Calculated properties

At the r2SCAN meta-GGA level, Bi2W3O12 (Pca21) shows a magnetic moment of 0.00 μB/atom.
At the r2SCAN meta-GGA level, YIrGa3 (Pnma) shows a magnetic moment of 0.00 μB/atom.
According to HSE06 hybrid DFT, Co₅Pt₄(100) (I4/mmm) (7.8 Å film) (remark: doubtful: the cells may be in different spin or electronic states, so their differences needn't come from the stated change) has a magnetic moment of 1.36 μB/atom.
According to r²SCAN+U+rVV10, KSr₂MnBr₈ (P2/m) has a magnetic moment of 0.00 μB/atom.
At the r²SCAN+rVV10 level, Sr₃PdO₄ (Pnma) shows a magnetic moment of 0.00 μB/atom.
According to r2SCAN meta-GGA, L12 CrPd₃ (Pm-3m) (-0.5% uniaxial strain along [001]) has a magnetic moment of 0.00 μB/atom.
At the r2SCAN meta-GGA level, Nb₇Ge (C2/m) shows a magnetic moment of 0.00 μB/atom.
At the r²SCAN+U level, RbBaPuO₄ (I4mm) shows a magnetic moment of 0.00 μB/atom.
According to r²SCAN+rVV10, InGa₂AlSb₄ (P-42m) has a magnetic moment of 0.00 μB/atom.
According to r2SCAN meta-GGA, UB₁₂ (uranium dodecaboride) (Fm-3m) has a magnetic moment of 0.00 μB/atom.
According to r2SCAN meta-GGA, LaTaO₄ (lanthanum orthotantalate) (Pbcn) has a magnetic moment of 0.00 μB/atom.
According to r²SCAN+rVV10, RbNaNpCl5 (C2/c) has a magnetic moment of 0.50 μB/atom.
According to HSE06+D3, Be₂PoTe (I-42d) has a magnetic moment of 0.00 μB/atom.
According to r²SCAN+U+rVV10, Li₂Mn₃I₈ (R-3m) has a magnetic moment of 0.00 μB/atom.
At the r2SCAN meta-GGA level, MgMnAu₆ (C2/m) shows a magnetic moment of 0.00 μB/atom.
According to GGA-PBEsol, HfNi₂Si₂ (I4/mmm) has a magnetic moment of 0.00 μB/atom.
At the r2SCAN meta-GGA level, α-aluminium trifluoride shows a magnetic moment of 0.00 μB/atom.
According to r²SCAN+U, RbKMn₂Ga₄(PO₄)₆·4H₂O (C2) (remark: the magnetic order is undecided) has a magnetic moment of 0.20 μB/atom.
According to r2SCAN meta-GGA, Zr₃GeN (Cmcm) has a magnetic moment of 0.00 μB/atom.
At the r2SCAN meta-GGA level, YZrP (I4/mmm) shows a magnetic moment of 0.15 μB/atom.
At the r²SCAN+rVV10 level, the (100) surface of Rb2NiBr5 (I4mm) (11.1 Å film) shows a magnetic moment of 0.12 μB/atom.
At the GGA-PBEsol level, CsVI₆ (F-43m) shows a magnetic moment of 0.05 μB/atom.
At the GGA-PBEsol level, Eu₂Ag₆AlGa₃ (P-6m2) shows a magnetic moment of 1.18 μB/atom.